First-principles data

Within PET-OMAD-S (machine-learned potential), CPbSc<sub>3</sub> (Pm-3m, cubic) is found to have a softest optical mode frequency at q = 0 (negative if unstable) of 125.5 cm⁻¹, an average linear thermal expansion coefficient at 300 K of 9.327 ppm/K, an average Grüneisen parameter at 300 K of 1.380, a constant-pressure heat capacity (Cp) at 300 K of 109.95 J/(mol K) and a standard entropy at 298.15 K of 136.35 J/(mol K). Fe<sub>5</sub>NbZr<sub>4</sub> (P4/mmm, tetragonal) was studied in DFT-r2SCAN, where its energy above the convex hull equals 138 meV/atom, its cohesive energy per atom equals 5.26 eV per atom, its total DOS at the Fermi energy equals 0.52 per eV per atom, its γ<sub>bare</sub> equals 12.4 mJ/(mol K²) and its ρ equals 7.74 g/cm^3. Within r2SCAN+U, BiCaFeLaO<sub>6</sub> (Pc, monoclinic) is found to have a phonon entropy S<sub>ph</sub>(50 K) of 19 J/(mol K), a phonon entropy S<sub>ph</sub>(100 K) of 66 J/(mol K), a phonon entropy S<sub>ph</sub>(200 K) of 164 J/(mol K), a phonon entropy S<sub>ph</sub>(298 K) of 243 J/(mol K), a phonon entropy S<sub>ph</sub>(600 K) of 403 J/(mol K) and a phonon entropy S<sub>ph</sub>(1000 K) of 527 J/(mol K). CoO<sub>3</sub>V (P-1, triclinic) was studied in r2SCAN+U, where its phonon entropy S<sub>ph</sub>(50 K) equals 3.0 J/(mol K), its phonon entropy S<sub>ph</sub>(100 K) equals 16.0 J/(mol K), its phonon entropy S<sub>ph</sub>(200 K) equals 52.5 J/(mol K), its phonon entropy S<sub>ph</sub>(298 K) equals 86.0 J/(mol K), its phonon entropy S<sub>ph</sub>(600 K) equals 160.5 J/(mol K) and its phonon entropy S<sub>ph</sub>(1000 K) equals 221.5 J/(mol K).